DFT results

r2SCAN meta-GGA gives Cr3Si-type PtTa₃ a plasma frequency of 3.15 eV, a root mean square (RMS) electron velocity on the Fermi surface of 2.41 ×10⁵ m/s and an interconnect figure of merit ρλ of 13.5 ×10⁻¹⁶ Ω m².

r2SCAN meta-GGA predicts that GaFe₃Mn in P2₁/m has a plasma frequency of 4.91 eV, a root mean square (RMS) electron velocity on the Fermi surface of 4.75 ×10⁵ m/s, an interconnect figure of merit ρλ of 12.2 ×10⁻¹⁶ Ω m², a minimum unscreened plasma frequency of 4.59 eV, a max. plasma freq. of 5.10 eV and an electrical resistivity times electron mean free path (ρ·λ) for transport along the best axis of 10.3 ×10⁻¹⁶ Ω m².

r2SCAN meta-GGA predicts that Ag₂Pd₆Mg in P4₂/mnm has a plasma frequency of 4.64 eV, a root mean square (RMS) electron velocity on the Fermi surface of 4.27 ×10⁵ m/s, an interconnect figure of merit ρλ of 11.9 ×10⁻¹⁶ Ω m², a minimum unscreened plasma frequency of 4.54 eV, a max. plasma freq. of 4.83 eV and an electrical resistivity times electron mean free path (ρ·λ) for transport along the best axis of 10.3 ×10⁻¹⁶ Ω m².

r2SCAN meta-GGA gives Pt₂Ba₅Ge in I4/mcm a plasma frequency of 1.64 eV, a root mean square (RMS) electron velocity on the Fermi surface of 2.25 ×10⁵ m/s, an interconnect figure of merit ρλ of 45.3 ×10⁻¹⁶ Ω m², a minimum unscreened plasma frequency of 1.22 eV, a max. plasma freq. of 1.81 eV and an electrical resistivity times electron mean free path (ρ·λ) for transport along the best axis of 37.1 ×10⁻¹⁶ Ω m².

r²SCAN+rVV10 gives C₁₂H₄CoS₁₂ in P-1 a plasma frequency of 0.37 eV, a root mean square (RMS) electron velocity on the Fermi surface of 1.31 ×10⁵ m/s, an interconnect figure of merit ρλ of 527 ×10⁻¹⁶ Ω m², a minimum unscreened plasma frequency of 0.15 eV, a max. plasma freq. of 0.48 eV and an electrical resistivity times electron mean free path (ρ·λ) for transport along the best axis of 336 ×10⁻¹⁶ Ω m².

r²SCAN+rVV10 gives Sc₂YTe in Cmcm a plasma frequency of 2.39 eV, a root mean square (RMS) electron velocity on the Fermi surface of 2.67 ×10⁵ m/s, an interconnect figure of merit ρλ of 25.1 ×10⁻¹⁶ Ω m², a minimum unscreened plasma frequency of 1.41 eV, a max. plasma freq. of 3.05 eV and an electrical resistivity times electron mean free path (ρ·λ) for transport along the best axis of 15.8 ×10⁻¹⁶ Ω m².

r²SCAN+rVV10 predicts that RhMnTe₄ in P2/m has a plasma frequency of 2.90 eV, a root mean square (RMS) electron velocity on the Fermi surface of 4.91 ×10⁵ m/s, an interconnect figure of merit ρλ of 30.4 ×10⁻¹⁶ Ω m², a minimum unscreened plasma frequency of 2.16 eV, a max. plasma freq. of 3.40 eV and an electrical resistivity times electron mean free path (ρ·λ) for transport along the best axis of 22.3 ×10⁻¹⁶ Ω m².

r2SCAN meta-GGA gives AuCu₆Si₂ in C2/m a plasma frequency of 5.84 eV, a root mean square (RMS) electron velocity on the Fermi surface of 8.37 ×10⁵ m/s, an interconnect figure of merit ρλ of 12.5 ×10⁻¹⁶ Ω m², a minimum unscreened plasma frequency of 5.18 eV, a max. plasma freq. of 6.31 eV and an electrical resistivity times electron mean free path (ρ·λ) for transport along the best axis of 10.7 ×10⁻¹⁶ Ω m².

r2SCAN meta-GGA predicts that Rh₂MnCa₂ in C2/c has a plasma frequency of 2.48 eV, a root mean square (RMS) electron velocity on the Fermi surface of 3.40 ×10⁵ m/s, an interconnect figure of merit ρλ of 30.4 ×10⁻¹⁶ Ω m², a minimum unscreened plasma frequency of 1.43 eV, a max. plasma freq. of 2.92 eV and an electrical resistivity times electron mean free path (ρ·λ) for transport along the best axis of 23.5 ×10⁻¹⁶ Ω m².

r2SCAN meta-GGA gives IrRh₂Fe in Cm a plasma frequency of 4.45 eV, a root mean square (RMS) electron velocity on the Fermi surface of 3.52 ×10⁵ m/s, an interconnect figure of merit ρλ of 10.2 ×10⁻¹⁶ Ω m², a minimum unscreened plasma frequency of 2.51 eV, a max. plasma freq. of 6.21 eV and an electrical resistivity times electron mean free path (ρ·λ) for transport along the best axis of 5.87 ×10⁻¹⁶ Ω m².

r2SCAN meta-GGA predicts that AlGaFe₆ in P4/mmm has a plasma frequency of 3.72 eV, a root mean square (RMS) electron velocity on the Fermi surface of 4.01 ×10⁵ m/s, an interconnect figure of merit ρλ of 16.1 ×10⁻¹⁶ Ω m², a minimum unscreened plasma frequency of 3.53 eV, a max. plasma freq. of 3.81 eV and an electrical resistivity times electron mean free path (ρ·λ) for transport along the best axis of 15.1 ×10⁻¹⁶ Ω m².